DFT results

Calculations on amorphous 41.8In2O3-58.2SnO2 (mol%) with r2SCAN+rVV10 (remark: a learned potential made the glass) yield a mass density of 6.749 g/cm³, an elastic modulus of 116.704 GPa, a mean coordination of the cations of 5.803, an average bond length of 2.129 Å and a formation energy of -1.771 eV/atom. With r2SCAN+rVV10, we obtain for amorphous Ge10Se76S14 (remark: a learned potential made the glass) a mass density of 3.94 g/cm³. Calculations on amorphous Sb17Ge13Te59Se11 with r2SCAN+rVV10 (remark: a learned potential made the glass) yield a mass density of 5.54 g/cm³. Calculations on Ba2AgF8 (space group Immm) with DFT (r2SCAN) yield a ρ of 5.26 g/cm³, a decomposition energy (negative if stable) of 40 meV per atom and a cohesive energy E_c of 4.01 eV/atom. With r2SCAN+rVV10, we obtain for warwickite-type MgScO(BO3) a ρ of 3.39 g/cm³, a decomposition energy (negative if stable) of -11 meV per atom and a cohesive energy E_c of 6.64 eV/atom. As measured, it has a density of 3.325 g/cm³ (warwickite, X-ray diffraction). Calculations on amorphous 43.9In2O3-56.1ZnO (mol%) with r2SCAN+rVV10 (remark: a learned potential made the glass) yield a mass density of 6.49 g/cm³. With DFT (r2SCAN), we obtain for rhombohedral Sc3FeSe6 (space group No. 148) a ρ of 4.609 g/cm³, a mean nearest-neighbor separation of 2.593 Å, a lattice parameter along the a axis of 11.10 Å, a c-axis length of 13.46 Å and an average Se-site bond length (4 nearest neighbors) of 2.685 Å. With r2SCAN+rVV10, we obtain for amorphous Al50Si50 oxynitride with 8% N (remark: a learned potential made the glass) a mass density of 2.71 g/cm³. Calculations on orthorhombic Co6Ge2B (space group No. 38) with DFT (r2SCAN) yield a ρ of 8.79 g/cm³, a decomposition energy (negative if stable) of 83 meV per atom, a cohesive energy E_c of 4.70 eV/atom and a DOS at E_F of 0.58 per eV per atom. With r2SCAN+rVV10, we obtain for amorphous 63.6Ta2O5-23.4Al2O3-13.1ZrO2 (mol%) (remark: a learned potential made the glass) a mass density of 6.612 g/cm³, an elastic modulus of 100.049 GPa, a mean coordination of the cations of 5.440, an average bond length of 1.944 Å and a formation energy of -3.097 eV/atom. With r2SCAN+rVV10, we obtain for triclinic Cr2SiBi (space group No. 2) a ρ of 8.01 g/cm³, a decomposition energy (negative if stable) of 97 meV per atom, a cohesive energy E_c of 3.78 eV/atom and a DOS at E_F of 0.48 per eV per atom. With DFT (PBEsol), we obtain for monoclinic SrMg5Pb2O (space group No. 8) a ρ of 5.343 g/cm³, a mean nearest-neighbor separation of 2.432 Å, a lattice parameter along the a axis of 11.61 Å, a unit-cell parameter b of 6.497 Å, a c-axis length of 5.278 Å and an interaxial angle β in the conventional cell of 93.15 degrees. Calculations on orthorhombic Y3MnC3 (space group No. 63) with DFT (r2SCAN) yield a ρ of 5.32 g/cm³. Calculations on cubic Cs2MnAl(CN)6 (space group No. 225) with r2SCAN+rVV10 yield a ρ of 3.31 g/cm³, a decomposition energy (negative if stable) of 39 meV per atom and a cohesive energy E_c of 5.69 eV/atom. With DFT (r2SCAN), we obtain for rhombohedral In2Ga3N5 (space group No. 160) a ρ of 6.489 g/cm³, a mean nearest-neighbor separation of 1.991 Å, a lattice parameter along the a axis of 3.316 Å, a c-axis length of 41.02 Å and an average N-site bond length (4 nearest neighbors) of 2.040 Å. With DFT (r2SCAN), we obtain for hexagonal Y2PtAs2 (space group No. 194) a ρ of 7.80 g/cm³, a decomposition energy (negative if stable) of 34 meV per atom, a cohesive energy E_c of 5.45 eV/atom and a DOS at E_F of 0.19 per eV per atom.